RbMn2As2H in I4mm by r2SCAN → density 4.53 g/cm³, energy above competing phases 19 meV/atom, cohesive energy 3.04 eV/atom
Na2ZrSnS4 in C2/c by r2SCAN → density 3.62 g/cm³, energy above competing phases 27 meV/atom, cohesive energy 4.25 eV/atom
KAg3F4 in Pm-3m by r2SCAN → density 5.82 g/cm³, cohesive energy 3.19 eV/atom
ordered Na1.5Li0.5BeF4 in C2/c by PBEsol → density 2.71 g/cm³
ReRu in Pmma by r2SCAN → density 16.97 g/cm³, energy above competing phases -19 meV/atom, cohesive energy 7.02 eV/atom, states at Fermi level 0.73 per eV per atom
ordered AuI0.5Cl1.5 in P3112 by r2SCAN → density 5.08 g/cm³, energy above competing phases 29 meV/atom, cohesive energy 2.30 eV/atom
BaNH in I4mm by r²SCAN+rVV10 → density 4.92 g/cm³, energy above competing phases -82 meV/atom, cohesive energy 3.91 eV/atom
PON in Pna21 by r2SCAN → density 2.72 g/cm³, energy above competing phases -52 meV/atom, cohesive energy 4.95 eV/atom
Hf3ZnB4 in P-6m2 by r2SCAN → density 10.86 g/cm³, cohesive energy 6.47 eV/atom, states at Fermi level 0.297 per eV per atom
MgPd2Al2 in P-3m1 by r2SCAN → density 5.80 g/cm³, energy above competing phases 61 meV/atom, cohesive energy 4.13 eV/atom, states at Fermi level 0.35 per eV per atom
InTiNbN4 in Ima2 by r2SCAN → density 5.98 g/cm³, cohesive energy 5.64 eV/atom
Cu2TiSn in Fm-3m by r2SCAN → density 8.11 g/cm³, energy above competing phases 122 meV/atom, cohesive energy 4.00 eV/atom, states at Fermi level 0.48 per eV per atom
RuBrCl7 in P-1 by r²SCAN+rVV10 → density 2.96 g/cm³, energy above competing phases 33 meV/atom, cohesive energy 2.42 eV/atom
NaPdF6 in R-3 by r²SCAN+rVV10 → density 3.89 g/cm³, energy above competing phases -11 meV/atom, cohesive energy 3.10 eV/atom, states at Fermi level 0.67 per eV per atom
BaSiO3 in Pnma by r²SCAN+rVV10 → density 4.89 g/cm³, energy above competing phases 75 meV/atom, cohesive energy 6.32 eV/atom; vs experimental value: BaSiO3 (orthorhombic, P212121): density = 4.399 g/cm³ (298 K)
Li2CuTaTe4 in P222 by r²SCAN+rVV10 → density 5.52 g/cm³, energy above competing phases 91 meV/atom, cohesive energy 3.78 eV/atom
Rb2B4O7 in Fdd2 by r²SCAN+rVV10 → density 3.23 g/cm³, energy above competing phases 60 meV/atom, cohesive energy 6.14 eV/atom
Be4WO7 in P63mc by PBEsol → density 5.04 g/cm³
Si9O16(OH)4 in C2 by r²SCAN+rVV10 → density 2.47 g/cm³, energy above competing phases 18 meV/atom, cohesive energy 6.00 eV/atom
TaIr3B in Pm-3m by r2SCAN → density 18.41 g/cm³, cohesive energy 7.22 eV/atom, states at Fermi level 0.84 per eV per atom
Mg2Sb in Fm-3m by PBEsol → density 3.525 g/cm³, mean distance to the nearest neighbour 2.965 Å, lattice constant a 6.848 Å, mean distance from the Sb site to its 8 nearest neighbours 2.965 Å
TiAu4 in I4/m by r2SCAN → density 16.32 g/cm³, energy above competing phases -14 meV/atom, cohesive energy 3.95 eV/atom, states at Fermi level 0.36 per eV per atom
Y3ScO6 in R-3 by PBE → density 4.73 g/cm³, cohesive energy 7.12 eV/atom
InVO4 in I-4 by r2SCAN → density 2.79 g/cm³, energy above competing phases 168 meV/atom, cohesive energy 5.19 eV/atom; vs experimental value: InVO4 (phase not stated): density = 4.61 g/cm³ (crystalline phase)